First-principles data

According to DFT (PBEsol), MoP2 (space group No. 36) has a unit cell volume of 172.8 Å³ and a number of formula units Z of 4. At the DFT (PBEsol) level, TiSn2Si3O12 (space group No. 3) shows a unit cell volume (Z = 1) of 271.9 Å³. According to DFT (PBEsol), Zr2GaBi (space group No. 38) has a volume of the conventional unit cell (8 atoms) of 171.6 Å³ and a volume per atom of 21.46 Å³. According to DFT (r2SCAN), Li2HgS2 (space group No. 139) has a unit cell volume (Z = 4) of 530.0 Å³ and a volume per atom of 26.50 Å³. According to r2SCAN+rVV10, RbTe (space group No. 189) has a unit-cell volume (12 atoms) of 559.6 Å³. At the DFT (r2SCAN) level, Zn2GaAl2 (space group No. 139) shows a cell volume V (Z = 2) of 175.8 Å³. At the DFT (r2SCAN) level, Rb2B11C (space group No. 99) shows a unit-cell volume (14 atoms) of 149.9 Å³. According to DFT-LDA, zinc-blende AlN has a volume of the unit cell of 81.88 Å³ and a number of atoms in the cell of 8. At the r2SCAN+D3(BJ) level, ordered Al0.25In0.75Te2 (space group No. 8) shows a cell volume V (24 atoms) of 762.6 Å³. At the DFT (r2SCAN) level, HgInAlTe4 (space group I-4) shows a volume of the unit cell of 481.5 Å³ and a number of atoms in the cell of 14. According to DFT (r2SCAN), MoPt2-type VPt2 has a unit-cell volume (6 atoms) of 87.30 Å³. At the DFT (r2SCAN) level, ZrNiAl (space group No. 189) shows a unit cell volume of 142.5 Å³ and a number of atoms in the cell of 9. According to DFT (PBEsol), Cu6SnGe (space group Pmm2) has a unit cell volume (8 atoms) of 104.3 Å³. According to DFT-LDA, CdHg3Zn4Te8 (space group No. 156) has a cell volume of 488.2 Å³ and a number of formula units Z of 1. According to PET-MAD-S 1.6 (machine-learned potential), TaCu3 (space group Fm-3m) has a unit-cell volume of 210.6 Å³ and a number of formula units Z of 4. According to r2SCAN+rVV10, NaMg23ON7F24 (space group P4mm) has a conventional cell volume of 593.0 Å³, a number of atoms in the cell of 56 and a volume per atom of 10.59 Å³. According to DFT (PBE), NaLaAsI (space group No. 123) has a unit-cell volume of 126.6 Å³ and a number of atoms in the cell of 4. At the DFT (r2SCAN) level, MgCd2ZnTe4 (space group R3m) shows a cell volume (hexagonal axes, 24 atoms) of 796.6 Å³. According to DFT (r2SCAN), HfZrSn (space group No. 129) has a cell volume (6 atoms) of 136.3 Å³. According to DFT (r2SCAN), TiO (space group P-62m) has a unit-cell volume (6 atoms) of 61.56 Å³. At the DFT (r2SCAN) level, SrRuO3 (space group Cmmm) shows a unit cell volume of 240.8 Å³, a number of formula units Z of 4 and a volume per atom of 12.04 Å³. At the DFT (PBEsol) level, YTi2Ga4 (space group No. 139) shows a volume of the conventional unit cell of 240.1 Å³, a number of formula units Z of 2 and a volume per atom of 17.15 Å³. According to HSE12s, Mg7S2Se3Te2 (space group No. 160) has a unit-cell volume (hexagonal axes) of 1138 Å³ and a number of formula units Z of 3. At the optB88-vdW level, InGaBr6 (space group No. 5) shows a unit cell volume of 484.1 Å³, a number of formula units Z of 2 and a volume per atom of 30.26 Å³. According to DFT (r2SCAN), Cu3PS4 (space group No. 215) has a cell volume (8 atoms) of 137.4 Å³. According to DFT (r2SCAN), ErAl2 (space group No. 227) has a unit cell volume of 470.4 Å³ and a number of formula units Z of 8. At the DFT (r2SCAN) level, Na2Ca3Si6O16 (space group P-1) shows a volume of the unit cell of 716.6 Å³ and a number of formula units Z of 2. At the DFT (PBE) level, Ta10V2O7 (space group No. 38) shows a unit cell volume of 509.6 Å³, a number of formula units Z of 2 and a volume per atom of 13.41 Å³. According to hybrid DFT (HSE06), ordered Cd0.5Zn0.5Te (space group No. 156) has a unit-cell volume (8 atoms) of 256.7 Å³ and a volume per atom of 32.09 Å³. At the MACE-MPA-0 (machine-learned potential) level, BaSrZrSnO6 (space group No. 129) shows a volume of the conventional unit cell (20 atoms) of 293.9 Å³ and a volume per atom of 14.70 Å³. According to r2SCAN+rVV10, SrThAs2 (space group No. 166) has a conventional cell volume (hexagonal axes, Z = 3) of 351.6 Å³. At the DFT (PBE) level, Li2WO4 (space group Fddd) shows a unit cell volume (Z = 8) of 901.0 Å³ and a volume per atom of 16.09 Å³.